Calculated properties

r2SCAN run on Zr3TiAu4 in #99 finished: net magnetic moment = 0.00 μB per formula unit
r2SCAN run on KSiTe2 in #42 finished: net magnetic moment = 0.00 μB per formula unit
r2SCAN+U run on CuMg9O10 in C2/m finished: net magnetic moment = 0.00 μB per formula unit
PBE+D3(BJ) run on VNbSe4 in #187 finished: net magnetic moment = 1.03 μB per formula unit
r2SCAN+rVV10 run on VTe2 (vanadium(IV) telluride) in #164 finished: net magnetic moment = 0.00 μB per formula unit
r2SCAN+U run on CoPa2O6 in #142 finished: net magnetic moment = 0.00 μB per formula unit
r2SCAN+D4 run on Ge2SbAsTe5 in #156 finished: net magnetic moment = 0.00 μB per formula unit
PBE+U run on Li3Fe3OF7 in Cc finished: net magnetic moment = 0.00 μB per formula unit